When Hf2Pd2AlBi (I-42d) is calculated with r2SCAN, the electron effective mass mn* (density of states) is 0.62 m₀, the NC (300 K) is 1.2e+19 cm^-3, the splitting between the lowest and second-lowest conduction bands is 0.68 eV, the effective mass of holes is 0.83 m₀, the valence-band density-of-states effective mass is 2.9 m₀ and the effective density of states in the valence band at 300 K is 1.2e+20 cm^-3.

We ran r2SCAN on Sr2Mg3H10 (C2/m) and found that its electron effective mass mn* (density of states) is 1.0 m₀, its NC (300 K) is 2.6e+19 cm^-3, its splitting between the lowest and second-lowest conduction bands is 0.63 eV, its effective mass of holes is 1.3 m₀, its valence-band density-of-states effective mass is 2.1 m₀ and its effective density of states in the valence band at 300 K is 7.7e+19 cm^-3.

We ran r2SCAN+rVV10 on CsLiMnTe2 (I-4m2) and found that its electron effective mass mn* (density of states) is 2.5 m₀, its NC (300 K) is 1e+20 cm^-3, its energy of the next same-spin conduction band above the lowest conduction band is 0.00 eV, its effective mass of holes is 0.87 m₀, its valence-band density-of-states effective mass is 0.90 m₀ and its effective density of states in the valence band at 300 K is 2.1e+19 cm^-3.

We ran r2SCAN+rVV10 on PbCl4 (C2/c) and found that its electron effective mass mn* (density of states) is 0.92 m₀, its NC (300 K) is 2.2e+19 cm^-3, its splitting between the lowest and second-lowest conduction bands is 0.37 eV, its effective mass of holes is 3.1 m₀, its valence-band density-of-states effective mass is 7.0 m₀ and its effective density of states in the valence band at 300 K is 4.7e+20 cm^-3.

We ran r2SCAN+rVV10 on Tl2HgPuSe4 (P2/m) and found that its electron effective mass mn* (density of states) is 13 m₀, its NC (300 K) is 1.1e+21 cm^-3, its energy of the next same-spin conduction band above the lowest conduction band is 0.00 eV, its effective mass of holes is 0.54 m₀, its valence-band density-of-states effective mass is 1.4 m₀ and its effective density of states in the valence band at 300 K is 4.1e+19 cm^-3.

When hilgardite-type Eu2B5O9Cl is calculated with r2SCAN, the electron effective mass mn* (density of states) is 0.39 m₀, the NC (300 K) is 6.1e+18 cm^-3, the energy of the next same-spin conduction band above the lowest conduction band is 0.48 eV, the opposite-spin CB edge relative to the overall CB minimum is 0.30 eV, the valence-band density-of-states effective mass is 35 m₀ and the effective density of states in the valence band at 300 K is 5.3e+21 cm^-3.

We ran r2SCAN on LiPaN2 (I41/amd) and found that its electron effective mass mn* (density of states) is 16 m₀, its NC (300 K) is 1.5e+21 cm^-3, its splitting between the lowest and second-lowest conduction bands is 0.05 eV, its effective mass of holes is 0.77 m₀, its valence-band density-of-states effective mass is 1.5 m₀ and its effective density of states in the valence band at 300 K is 4.8e+19 cm^-3.

We ran r2SCAN on CaO2 (C2/c) and found that its electron effective mass mn* (density of states) is 10 m₀, its NC (300 K) is 8.3e+20 cm^-3, its splitting between the lowest and second-lowest conduction bands is 0.00 eV, its effective mass of holes is 2.9 m₀, its valence-band density-of-states effective mass is 7.5 m₀ and its effective density of states in the valence band at 300 K is 5.1e+20 cm^-3.